Simulation summary

1. GaAuZr3 [Pmn21, #31]: r2SCAN meta-GGA unit cell volume (Z = 4) 407.2 Å³
2. AuRhMg4 [P4/mmm, #123]: r2SCAN meta-GGA conventional cell volume 106.2 Å³, number of atoms in the cell 6, volume per atom 17.70 Å³
3. SnHfSr2O6 [P4/mmm, #123]: DFT (PBE) unit cell volume (10 atoms) 140.2 Å³, volume per atom 14.02 Å³
4. Nb3Ta [P4/nmm, #129]: HSE06 hybrid DFT unit cell volume 143.1 Å³, number of formula units Z 2
5. Sn7RhFe8La8Ca8O48 [P1, #1]: r2SCAN+U unit cell volume (Z = 1) 988.0 Å³
6. HgZn2MgTe4 [Pm, #6]: PET-OMat-S (machine-learned potential) unit cell volume 260.3 Å³, number of formula units Z 1, volume per atom 32.53 Å³
7. PbZn2AuCa [I4mm, #107]: DFT (PBEsol) unit cell volume 217.4 Å³, number of formula units Z 2, volume per atom 21.74 Å³
8. TaDy2LiO6 [P21/c, #14]: r2SCAN+rVV10 unit cell volume (20 atoms) 231.8 Å³, volume per atom 11.59 Å³
9. B2 RuNb [Pm-3m, #221]: DFT-LDA unit cell volume 30.56 Å³, number of formula units Z 1, volume per atom 15.28 Å³
10. Nb3BaS6 [P63/mcm, #193]: r2SCAN meta-GGA volume of the conventional unit cell (Z = 2) 471.6 Å³, volume per atom 23.58 Å³
11. GeC5 [P3m1]: r2SCAN meta-GGA unit cell volume (Z = 1) 46.13 Å³
12. 2H-WSe2 [P63/mmc]: HSE06+D3 unit cell volume 121.3 Å³, number of atoms in the cell 6
13. eitelite MgNa2C2O6: rSCAN unit cell volume (hexagonal axes, Z = 3) 337.1 Å³
14. Na3InCl6 [R3]: DFT (PBEsol) unit cell volume (hexagonal axes) 744.8 Å³, number of formula units Z 3
15. Cu3Au-type Mn3Ge: r2SCAN meta-GGA cell volume (4 atoms) 54.22 Å³
16. Pt2PdZnO6 [Cmmm, #65]: r2SCAN meta-GGA cell volume V (Z = 2) 223.0 Å³